Computed values

compound & symmetry & system & theory & remark & result & measured \\
\hline
BiNbO4 & C2/c & - & r2SCAN meta-GGA & - & ρ 7.68 g/cm³; cohesive energy 5.61 eV atom⁻¹ & BiNbO4 (phase not stated): density 7.297 g/cm³ (from XRD lattice parameters) \\
FeLi$_2$O$_4$ & Fd-3m & - & r2SCAN+rVV10 & - & ρ 3.38 g/cm³; energy above the convex hull of competing phases 131 meV per atom; cohesive energy 4.35 eV atom⁻¹ & - \\
TlPd & P2$_1$3 & - & r2SCAN meta-GGA & - & ρ 13.22 g/cm³; cohesive energy 3.26 eV atom⁻¹; total density of states (TDOS) at E$_F$ 0.341 per eV per atom & - \\
TlAuSe & Pmma & - & r2SCAN meta-GGA & - & ρ 9.30 g/cm³; energy above the convex hull of competing phases 5 meV per atom; cohesive energy 2.99 eV atom⁻¹ & - \\
a-Si$_{0.81}$Sr$_{0.13}$Ta$_{0.06}$O$_{1.9}$ & - & - & a learned potential & - & mass density 2.839 g/cm³; atomic number density ρ$_0$ 65.793 atoms/nm³; mean cationic coordination number 4.429 & - \\
rock-salt scandium nitride & - & - & r2SCAN meta-GGA & - & ρ 4.30 g/cm³; energy above the convex hull of competing phases -280 meV per atom; cohesive energy 6.59 eV atom⁻¹ & density 4.21 g/cm³ (cubic, theoretical density), cohesive energy 6.7 eV per atom (rock-salt) \\
Zn$_4$O$_2$NF & Pc & - & r2SCAN meta-GGA & - & ρ 5.45 g/cm³; energy above the convex hull of competing phases 22 meV per atom; cohesive energy 3.46 eV atom⁻¹ & - \\
Au$_2$SiTe$_3$ & P2$_1$/c & ISPIN = 1 & r2SCAN+rVV10 & - & ρ 8.13 g/cm³; cohesive energy 3.36 eV atom⁻¹ & - \\
Ca2LuAu7P3 & I-4m2 & - & DFT (PBEsol) & - & ρ 11.45 g/cm³; avg. NN distance r$_{NN}$ 2.643 Å; cell length a 4.214 Å; c-axis lattice parameter 28.21 Å; average Au-site bond length (first coordination sphere) 2.714 Å & - \\
amorphous Hf73Sr15Si12 oxide & - & - & r2SCAN+rVV10 & a learned potential made the glass & mass density 7.854 g/cm³; tensile modulus 124.650 GPa; mean cationic coordination number ⟨CN⟩ 6.180; average nearest-neighbor bond length 2.157 Å; formation energy relative to the pure elements -3.598 eV atom⁻¹ & - \\
BiFeY$_4$ & C2/c & - & r2SCAN meta-GGA & - & ρ 6.07 g/cm³ & - \\
a-LaSiAlYO$_x$N$_y$ (La:Si:Al:Y = 57:31:6:6, O:N = 71:29) & - & - & r2SCAN+rVV10 & a learned potential made the glass & mass density 5.284 g/cm³; tensile modulus 88.504 GPa; mean cationic coordination number ⟨CN⟩ 5.663; average nearest-neighbor bond length 2.295 Å; formation energy relative to the pure elements -2.910 eV atom⁻¹ & - \\